At the r2SCAN level, Y2Zr8O19 in P-4m2 shows a mean Bader atomic volume of yttrium of 13.3 Å³, a mean Bader atomic volume of zirconium of 9.8 Å³ and a mean Bader atomic volume of oxygen of 12.4 Å³.
According to r2SCAN, Y3Co4Si4 in Immm has a mean Bader atomic volume of yttrium of 14.5 Å³, a mean Bader atomic volume of cobalt of 16.1 Å³ and a mean Bader atomic volume of silicon of 17.7 Å³.
At the r²SCAN+U level, Fr2LiCr3F12 in R-3m shows a mean Bader atomic volume of francium of 39.6 Å³, a mean Bader atomic volume of lithium of 3.0 Å³, a mean Bader atomic volume of chromium of 7.5 Å³ and a mean Bader atomic volume of fluorine of 14.1 Å³.
According to r²SCAN+rVV10, C14H7ClN4O5 in P-1 has a mean Bader atomic volume of carbon of 9.5 Å³, a mean Bader atomic volume of hydrogen of 4.7 Å³, a mean Bader atomic volume of oxygen of 15.4 Å³, a mean Bader atomic volume of nitrogen of 12.4 Å³ and a mean Bader atomic volume of chlorine of 29.8 Å³.
According to r2SCAN, Zr5Fe4Rh in P4/mmm has a mean Bader atomic volume of zirconium of 14.6 Å³, a mean Bader atomic volume of iron of 18.5 Å³ and a mean Bader atomic volume of rhodium of 21.7 Å³.
At the r²SCAN+rVV10 level, Eu2GeSe4 in P2_1 shows a mean Bader atomic volume of europium of 20.9 Å³, a mean Bader atomic volume of germanium of 14.9 Å³ and a mean Bader atomic volume of selenium of 33.5 Å³.
At the r2SCAN level, Mg3Se2S in Immm shows a mean Bader atomic volume of magnesium of 5.9 Å³, a mean Bader atomic volume of selenium of 34.1 Å³ and a mean Bader atomic volume of sulfur of 31.2 Å³.
At the r2SCAN level, Au2GeSb in R-3m shows a mean Bader atomic volume of gold of 23.0 Å³, a mean Bader atomic volume of germanium of 16.1 Å³ and a mean Bader atomic volume of antimony of 22.3 Å³.
At the r2SCAN level, ScZnSn2 in P4/mmm shows a mean Bader atomic volume of scandium of 12.5 Å³, a mean Bader atomic volume of zinc of 18.5 Å³ and a mean Bader atomic volume of tin of 26.9 Å³.
According to r2SCAN, Ru5PtGa6 in Immm has a mean Bader atomic volume of ruthenium of 16.2 Å³, a mean Bader atomic volume of platinum of 18.4 Å³ and a mean Bader atomic volume of gallium of 10.7 Å³.
At the r2SCAN level, YbAgSi in P-62m shows a mean Bader atomic volume of ytterbium of 15.9 Å³, a mean Bader atomic volume of silver of 20.8 Å³ and a mean Bader atomic volume of silicon of 22.6 Å³.
According to r2SCAN, Ti2CrRh9 in P4/mmm has a mean Bader atomic volume of titanium of 8.9 Å³, a mean Bader atomic volume of chromium of 9.6 Å³ and a mean Bader atomic volume of rhodium of 15.4 Å³.
According to r2SCAN, Mg3Ni2Si in Fd-3m has a mean Bader atomic volume of magnesium of 6.8 Å³, a mean Bader atomic volume of nickel of 25.2 Å³ and a mean Bader atomic volume of silicon of 17.7 Å³.
According to r²SCAN+rVV10, K2YNpSe4 in P2/m has a mean Bader atomic volume of potassium of 21.3 Å³, a mean Bader atomic volume of yttrium of 15.5 Å³, a mean Bader atomic volume of neptunium of 22.2 Å³ and a mean Bader atomic volume of selenium of 38.8 Å³.
According to r2SCAN, MgPd5As2 in C2/m has a mean Bader atomic volume of magnesium of 5.5 Å³, a mean Bader atomic volume of palladium of 17.5 Å³ and a mean Bader atomic volume of arsenic of 16.5 Å³.
According to r2SCAN, Ta4SiC2P in P-6m2 has a mean Bader atomic volume of tantalum of 12.4 Å³, a mean Bader atomic volume of silicon of 18.2 Å³, a mean Bader atomic volume of carbon of 11.6 Å³ and a mean Bader atomic volume of phosphorus of 18.0 Å³.